Computed values

Task: estimate the r2SCAN+rVV10 result for In2GeTe4 (No. 121).
Answer: formation enthalpy -0.21 eV/atom

Q: What does HSE06 + SOC give for holes in the valence band of SrCuTaS4 (No. 11)?
A: The maximum PF/τ at 300 K is 11 ×10¹⁰ W/(m K² s), the maximum PF/τ at 600 K is 30 ×10¹⁰ W/(m K² s) and the maximum PF/τ at 900 K is 41 ×10¹⁰ W/(m K² s).

Task: estimate the r2SCAN result for FeBe12 (No. 139).
Answer: formation enthalpy -0.01 eV/atom

Q: What does r2SCAN+U give for GeWO4 (No. 15)?
A: The bulk modulus is 65.7 GPa.

Q: What does r2SCAN+rVV10 give for C36H38N4O2 (No. 5)?
A: The average volume per atom is 8.9 Å^3/atom.

Task: estimate the r2SCAN result for Mg3PdIn (No. 12).
Answer: Pd 4d PDOS at E_F (states/eV/Pd atom) 0.085, In 5s PDOS at E_F (states/eV/In atom) 0.044 and In 5p PDOS at E_F (states/eV/In atom) 0.49

Q: What does HSE03 give for zirconium monosulfide (ZrS) (No. 109)?
A: The threshold energy for strong absorption (10 per micrometer) is 0.948 eV, the reflectance at 589 nm is 49.21 %, the refractive index at 589 nm is 3.312, the extinction coefficient k at 589 nm is 2.737, the refractive index at 193 nm is 2.181 and the extinction coefficient k at 193 nm is 1.765.

Task: estimate the r2SCAN result for TiAg2Cu3Al4 (No. 8).
Answer: average volume per atom 15.1 Å^3/atom